{"formula": "triclinic Mg₁₂Be₁₂Al₃Si₂₂P₄₇", "sg": "P1", "xc": "LAK", "signed distance to the hull of all other phases (positive above) [meV per atom]": 91}
{"formula": "Cs5Li3Al6TiF30", "sg": "Cm", "xc": "r²SCAN", "signed distance to the hull of all other phases (positive above) [meV per atom]": 16}
{"formula": "rhombohedral NiSi₉", "sg": "R3̄m", "xc": "r²SCAN", "signed distance to the hull of all other phases (positive above) [meV per atom]": 22, "density of states at the Fermi level [per eV per atom]": 0.08}
{"formula": "orthorhombic Sn₂GeO₆", "sg": "Pbcn", "xc": "r²SCAN", "signed distance to the hull of all other phases (positive above) [meV per atom]": 33, "cohesive energy per atom [eV/atom]": 4.87}